Compound & Symmetry & Method & Result \\
\hline
Zr$_{4}$Si$_{3}$Sb$_{5}$ & P$\bar{4}$m2 & r²SCAN & elastic constant C$_{11}$ 192 GPa; elastic constant C$_{12}$ 62.5 GPa; elastic constant C$_{13}$ 57.4 GPa; elastic constant C$_{33}$ 216 GPa; elastic constant C$_{44}$ 74.1 GPa; elastic constant C$_{66}$ 104 GPa \\
NiIrP & F$\bar{4}$3m & r²SCAN & elastic constant C$_{11}$ 343 GPa; elastic constant C$_{12}$ 205 GPa; elastic constant C$_{44}$ 68.4 GPa \\
Y$_{4}$PtAg$_{3}$ & Pmm2 & r²SCAN & elastic constant C$_{11}$ 91.5 GPa; elastic constant C$_{12}$ 58.5 GPa; elastic constant C$_{13}$ 58.1 GPa; elastic constant C$_{22}$ 111 GPa; elastic constant C$_{23}$ 67.0 GPa; elastic constant C$_{33}$ 118 GPa \\
CaGaF$_{5}$ & C2/c & r²SCAN & elastic constant C$_{46}$ -12.6 GPa \\
Ag$_{2}$CdGeTe$_{2}$Se$_{2}$ & C2 & r2SCAN+rVV10 and r2SCAN & elastic constant C$_{44}$ 18.7 GPa; elastic constant C$_{55}$ 12.2 GPa; elastic constant C$_{66}$ 19.2 GPa; elastic constant C$_{15}$ -2.6 GPa; elastic constant C$_{25}$ 1.5 GPa; elastic constant C$_{35}$ 7.4 GPa \\
CrN & Pmmn & r²SCAN & elastic constant C$_{44}$ 53.8 GPa; elastic constant C$_{55}$ 63.9 GPa; elastic constant C$_{66}$ 66.9 GPa \\
AuSn$_{2}$Se$_{4}$ & Cc & r2SCAN+rVV10 & elastic constant C$_{46}$ 0.0 GPa \\
Tm-124 (Ba₂Cu₄O₈Tm) & - & r²SCAN & elastic constant C$_{44}$ 18.0 GPa; elastic constant C$_{55}$ 86.3 GPa; elastic constant C$_{66}$ 58.0 GPa \\
C$_{13}$H$_{14}$BrN$_{3}$O$_{2}$ & P$\bar{1}$ & r2SCAN+rVV10 & elastic constant C$_{44}$ 8.8 GPa; elastic constant C$_{55}$ 6.8 GPa; elastic constant C$_{66}$ 2.7 GPa; elastic constant C$_{14}$ -0.7 GPa; elastic constant C$_{15}$ -0.6 GPa; elastic constant C$_{16}$ 1.4 GPa \\
Pr4MgCo & F-43m & r²SCAN & elastic constant C$_{11}$ 55.9 GPa; elastic constant C$_{12}$ 29.6 GPa; elastic constant C$_{44}$ 19.4 GPa \\
Sr$_{2}$N & R$\bar{3}$m & r2SCAN+rVV10 & elastic constant C$_{11}$ 76.3 GPa; elastic constant C$_{12}$ 23.1 GPa; elastic constant C$_{13}$ 4.6 GPa; elastic constant C$_{33}$ 48.3 GPa; elastic constant C$_{44}$ 2.3 GPa; elastic constant C$_{14}$ -1.0 GPa \\
C$_{12}$H$_{17}$NOZn & P$\bar{1}$ & r2SCAN+rVV10 & elastic constant C$_{45}$ 2.0 GPa; elastic constant C$_{46}$ -0.1 GPa; elastic constant C$_{56}$ -0.1 GPa \\